First-principles data

crystal; space group; theory; result
Ta6AlGa; P-4m2; r2SCAN; "unit cell volume 276.9 Å³; number of formula units Z 2"
CoNi; P4/mmm; MEAM (force field); "unit cell volume 65.94 Å³; number of atoms in the cell 6; volume per atom 10.99 Å³"
SrPbCl6; R-3; optPBE-vdW; "unit cell volume (hexagonal axes, 24 atoms) 724.2 Å³; volume per atom 30.18 Å³"
WB4; P63/mmc; MS2; "unit cell volume 81.80 Å³; number of atoms in the cell 10"
TiCoIrCu; P4222; r2SCAN; "unit cell volume 210.6 Å³; number of atoms in the cell 16; volume per atom 13.16 Å³"
Ti3W; Immm; SevenNet-0 (machine-learned potential); "unit cell volume 132.5 Å³; number of atoms in the cell 8; volume per atom 16.56 Å³"
CaNi2Cu; R-3m; r2SCAN; unit cell volume (hexagonal axes, 36 atoms) 523.4 Å³
KLiTe; P4/nmm; r2SCAN; "unit cell volume 180.4 Å³; number of atoms in the cell 6"
CaZn2CoTe4; P-1; r2SCAN; "unit cell volume 1364 Å³; number of atoms in the cell 48"
Mn3Sn; P63/mmc; CHGNet 0.3.0 (machine-learned potential); unit cell volume (Z = 2) 119.0 Å³
hexagonal diamond Si; P63/mmc; optB86b-vdW; "unit cell volume 81.13 Å³; number of atoms in the cell 4"
SiGe5N8; Pm; MACE-MPA-0 (machine-learned potential); "unit cell volume 172.2 Å³; number of formula units Z 1"